{"compound": "Ag₃Cl₂F₆Re", "space_group": "C2/m", "method": "DFT (r2SCAN)", "maximum sphere-projected spin moment [Bohr magnetons]": 0.95}
{"compound": "As₃SiTe₄Y₈", "space_group": "R-3m", "method": "r²SCAN+rVV10", "interband ε2 at 3 eV": 8.1, "interband ε2 at 5 eV": 10}
{"compound": "Mg₂O₆SnZr", "space_group": "R3", "system": "free carriers (electrons)", "method": "HSE06 + spin-orbit coupling", "peak τ-scaled power factor σS²/τ at 300 K under the constraint abs(S) ≥ 100 μV K⁻¹ [×10¹⁰ W/(m K² s)]": 3.1}
{"compound": "Bi₃LaSr₃", "space_group": "P2₁3", "method": "r²SCAN+rVV10", "energy separation between the two highest valence bands [eV]": 0.00}
{"compound": "I₆RbTl₂U", "space_group": "R3", "method": "r²SCAN+U", "magnitude of ms(U) with SOC [Bohr magnetons]": 2.76, "total spin moment (SOC included) [μB per formula unit]": 2.90}
{"compound": "YGeF7", "space_group": "P21", "method": "DFT (r2SCAN)", "D_calc [g cm⁻³]": 4.08}
{"compound": "rock salt TeYb", "method": "vdW-DF-cx", "remark": "without LO-TO splitting", "maximum zone-center phonon frequency (no LO-TO splitting) [cm-1]": 125, "experimental value": "zone-centre TO phonon 98 cm⁻¹ (IR)"}
{"compound": "S₁₆ScW₇", "space_group": "P-6m2", "method": "HSE06+D3", "volume [Å³/atom]": 17}
{"compound": "skutterudite As₃Co", "method": "BEEF-vdW", "a [Å]": 8.319, "experimental value": "a = 8.208 Å (skutterudite, 298 K)"}
{"compound": "RbNaSn2Cl6", "space_group": "R3", "method": "DFT (r2SCAN)", "min. optical phonon freq. at Γ (imag. as negative) [cm-1]": 43.76, "one-third of the trace of the high-frequency dielectric tensor": 3.074, "isotropically averaged refractive index n(λ → ∞)": 1.753, "ne − no": -0.034}
{"compound": "cubic perovskite Cl₃MnTl", "space_group": "Pm-3m", "method": "r²SCANh", "remark": "in its own antiferromagnetic order", "magnetic moment [Bohr magnetons per atom]": 0.0}
{"compound": "Cmcm InPO4(112) on F-43m AlP(110)", "method": "r²SCAN+rVV10", "work per unit area to separate the interface into two free surfaces [J/m2]": 1.17, "smallest cross-interface atomic separation [Å]": 1.71, "interface dipole Δ [eV]": 0.42}
{"compound": "Li₂SnSe₃·7H₂O", "space_group": "P-1", "method": "r²SCAN+rVV10", "tin 5s occupation number per atom": 1.3, "normalized first moment of the occupied Sn 5s projected density of states about the VBM [eV]": -7.32, "tin 5p occupation number per atom": 2.0, "normalized first moment of the occupied Sn 5p projected density of states about the VBM [eV]": -3.98, "oxygen 2p occupation number per atom": 5.1, "normalized first moment of the occupied O 2p projected density of states about the VBM [eV]": -5.20}
{"compound": "Cmcm NiB(010) on 4H SiC(10-10)", "method": "r²SCAN+rVV10", "smallest cross-interface atomic separation [Å]": 1.68, "interface dipole Δ [eV]": 0.29}
{"compound": "ordered Mg₀.₂₅Cd₀.₇₅Se", "space_group": "P-43m", "system": "(210) surface, Cd (out of MgCd) termination above half a plane of Se, half a plane of Cd and 2 Se, from the bulk band edges", "method": "hybrid DFT (HSE06)", "surface IP [eV]": 6.2}
{"compound": "Co₉NbTa₂", "space_group": "R-3m", "method": "r²SCAN + spin-orbit coupling", "orbital moment per Nb atom (M ∥ c) [Bohr magnetons]": -0.008}